Simulation summary

Calculations on Ti8Cd3Cu (space group C2/m) with DFT (r2SCAN) yield a unit cell volume of 419.9 Å³ and a number of formula units Z of 2.
With DFT (LDA), we obtain for CH3Br (space group Cmc21) a unit-cell volume of 224.0 Å³ and a number of atoms in the cell of 20.
Calculations on cubic AuFe4V (space group #216) with DFT (r2SCAN) yield a unit-cell volume of 316.8 Å³ and a number of formula units Z of 4.
With GFN1-xTB (tight binding), we obtain for Ag8Ga (space group I4/mmm) a unit cell volume of 336.1 Å³ and a number of atoms in the cell of 18.
Calculations on triclinic AuAgRbCsSSe (space group #1) with hybrid DFT (HSE06) (remark: doubtful: the cells may differ in a second way, such as a distortion that only some of them made, so their differences needn't come from the stated change) yield a conventional cell volume (Z = 1) of 235.1 Å³.
Calculations on triclinic NbCuO3Cl (space group #2) with r2SCAN+U yield a conventional cell volume (12 atoms) of 174.0 Å³.
Calculations on cubic ZnAu2Hf (space group #225) with HISS yield a volume of the unit cell of 280.4 Å³, a number of formula units Z of 4 and a volume per atom of 17.52 Å³.
With optB88-vdW, we obtain for Mo2TeSe (space group P3m1) a unit cell volume of 248.5 Å³ and a number of formula units Z of 3.
Calculations on cubic AlLi3N2 (space group #206) with DFT (r2SCAN) yield a cell volume V (Z = 16) of 837.1 Å³.
With DFT (LDA), we obtain for monoclinic AlGaBaLi2O2N2 (space group #10) a unit-cell volume (Z = 2) of 208.4 Å³.
With DFT (r2SCAN), we obtain for monoclinic Nb3HfSc2N6 (space group #12) a unit cell volume (24 atoms) of 263.8 Å³ and a volume per atom of 10.99 Å³.
With PET-MAD-S 1.6 (machine-learned potential), we obtain for YScInN3 (space group P3m1) a cell volume V of 76.85 Å³, a number of formula units Z of 1 and a volume per atom of 12.81 Å³.